Computed values

SnMoSe2Te2 (P3m1) by PBE+D3(BJ) -> cell volume V (6 atoms) 148.2 Å³
OsRh3 (R-3m) by PBE -> cell volume V (hexagonal axes) 169.3 Å³, number of formula units Z 3
BiGaSe2 (R-3m) by r2SCAN+D4 -> cell volume V (hexagonal axes) 310.1 Å³, number of formula units Z 3
KO3At (R3c) by PBEsol -> cell volume V (hexagonal axes) 484.1 Å³, number of formula units Z 6
ilmenite-type lithium metaarsenate by HSE06 -> cell volume V (hexagonal axes, Z = 6) 285.6 Å³
In4Sb3As (P-43m) by r2SCAN+rVV10 -> cell volume V (8 atoms) 263.8 Å³, volume per atom 32.97 Å³
NiCu3 (Cmmm) by PBEsol -> cell volume V (Z = 2) 88.89 Å³
Ge2BiSbTe5 (P1) by PBEsol -> cell volume V 273.9 Å³, number of atoms in the cell 9, volume per atom 30.43 Å³